{"formula": "LuSb2O4Cl", "sg": "P4/mmm", "case": "(100) in-plane biaxial strain of +2.4%, no out-of-plane cell relaxation", "xc": "r²SCAN+D3(BJ)", "lowest optical phonon at the zone centre (negative if imaginary) [cm⁻¹]": 61.35, "mean electronic relative permittivity": 5.430, "long-wavelength refractive index (mean over directions)": 2.330}
{"formula": "MgO (magnesium oxide)", "case": "defect pair of sodium replacing magnesium and gallium replacing magnesium", "xc": "DFT (r2SCAN)", "lowest energy found relative to the nearest pair (charge 0, 4.21 Å apart) [eV]": -0.07}
{"formula": "SrZnAs2", "sg": "Pnma", "xc": "DFT (r2SCAN)", "electrons per atom (filled shells, Zn 3d)": 10, "band centre from the Fermi level (filled shells, Zn 3d) [eV]": -7.95, "electrons per atom (filled shells, As 4s)": 1.8, "band centre from the Fermi level (filled shells, As 4s) [eV]": -10.86, "electrons per atom (filled shells, As 4p)": 4.3, "band centre from the Fermi level (filled shells, As 4p) [eV]": -2.86}
{"formula": "Bi4O7", "sg": "P-1", "case": "carbon replacing oxygen, Wyckoff position 2i (0.11, 0.91, 0.77)", "xc": "r²SCAN with HSE06 band edges", "remark": "further charges may be stable", "transition level above valence band (+2/+1) [eV]": 0.91, "transition level below conduction band (+2/+1) [eV]": 1.28, "transition level above valence band (+1/0) [eV]": 1.01, "transition level below conduction band (+1/0) [eV]": 1.18}
{"formula": "Ag2SbSe2S", "sg": "Cmc21", "xc": "r²SCAN+rVV10", "colour CIELAB (L*)": 59, "colour CIELAB (a*)": -5, "colour CIELAB (b*)": -9, "colour CIELAB (C*)": 10}
{"formula": "Ba2ZrMoO6", "sg": "P4/mmm", "xc": "r²SCAN+U", "net moment [μB/atom]": 0.00}
{"formula": "Ti3Mo2Pd", "sg": "P4/mmm", "xc": "DFT-PBEsol", "energy of formation [eV/atom]": -0.31}
{"formula": "C24H26Cr", "sg": "P-1", "xc": "r²SCAN+rVV10", "energy above hull [meV/atom]": 122, "cohesive energy [eV/atom]": 4.94, "density [g/cm³]": 1.33}
{"formula": "SrZnMn(PO4)2", "sg": "P-1", "xc": "r²SCAN+U and HSE06", "highest polar longitudinal frequency [cm-1]": 1184}
{"formula": "BaSrMgAsP", "sg": "Cmc21", "case": "(010) surface, outermost layer Ba, subsurface As", "xc": "r²SCAN+rVV10", "tensile surface stress averaged over directions [N/m]": 0.0}
{"formula": "Y3Ga2SiGe", "sg": "Cm", "xc": "mBEEF", "remark": "doubtful: it includes the strain energy of another functional's geometry", "energy of formation [eV/atom]": -0.78}
{"formula": "HfAgCu4", "sg": "F-43m", "xc": "r²SCAN-L", "volume [Å³/atom]": 14.0}
{"formula": "SrAs", "sg": "P-62m", "case": "hydrogen at an interstitial site", "xc": "hybrid DFT (HSE06)", "remark": "further charges may be stable", "transition level above valence band (+1/-1) [eV]": 0.08, "transition level below conduction band (+1/-1) [eV]": 0.57}
{"formula": "8H hexagonal barium manganite", "xc": "r²SCAN+U", "mean Bader charge (Ba) [e]": 1.63, "mean Bader charge (Mn) [e]": 1.94, "mean Bader charge (O) [e]": -1.19}
{"formula": "Ti2WAl2", "sg": "C2/m", "case": "biaxial ε_∥ = -2.4%, (001) plane", "xc": "hybrid DFT (HSE06)", "calculated band gap [eV]": 0.00}
{"formula": "InAl4N5", "sg": "I-4", "xc": "PET-OMAD-S (machine-learned potential)", "elastic constant C44 [GPa]": 139.5, "Poisson's ratio (Hill average)": 0.278, "Vickers hardness (empirical estimate) [GPa]": 14.33, "longitudinal speed of sound in a polycrystal [km/s]": 8.483, "transverse speed of sound in a polycrystal [km/s]": 4.704, "elastic Debye temperature [K]": 694.4}
{"formula": "SrAlGaTe4", "sg": "I222", "xc": "DFT-PBEsol", "energy of formation [eV/atom]": -0.76}
{"formula": "Ba2AgSb", "sg": "Fm-3m", "xc": "r²SCAN and r²SCAN+rVV10", "highest polar longitudinal frequency [cm-1]": 122}
{"formula": "ZrTiPd2Cu2In2", "sg": "P-4m2", "xc": "DFT (r2SCAN)", "lowest optical phonon at the zone centre (negative if imaginary) [cm⁻¹]": 32.96}
{"formula": "NaIF2", "sg": "P63/mmc", "xc": "DFT (r2SCAN)", "density [g/cm³]": 3.742, "mean distance to the nearest neighbour [Å]": 2.215, "lattice constant a [Å]": 4.002, "lattice constant c [Å]": 12.02, "mean distance from the I site to its 2 nearest neighbours [Å]": 2.130}
{"formula": "CrIr5P", "sg": "P4/mmm", "xc": "DFT (r2SCAN)", "absorption of a small sphere in water (400 to 700 nm) [μm²/μm³]": 9.5, "absorption of a small sphere in water (700 to 1350 nm) [μm²/μm³]": 3.2}
{"formula": "MnPd2PtO6", "sg": "Cmmm", "xc": "HISS", "net moment [μB/atom]": 0.50}
{"formula": "MoPd4", "sg": "R-3m", "xc": "EAM (force field)", "volume [Å³/atom]": 15.3}
{"formula": "Bi3O2Se3", "sg": "I4/mmm", "xc": "r²SCAN + SOC", "remark": "The undoped crystal's own electrons and holes change the coefficient by 10 μV/K or more up to 10¹⁹ per cm³ at 300 K, up to 10²⁰ at 600 K and up to 10²⁰ at 900 K, and the second set's often at heavier doping and lower temperature too. Those values, of which some even have their sign reversed, hang on the gap, and on giving electrons and holes the same relaxation time. r2SCAN usually makes a gap too narrow", "undoped conductivity over relaxation time (300 K) [×10¹⁸ per Ω m s]": 0.51, "undoped conductivity over relaxation time (600 K) [×10¹⁸ per Ω m s]": 3.7, "undoped conductivity over relaxation time (900 K) [×10¹⁸ per Ω m s]": 8.2}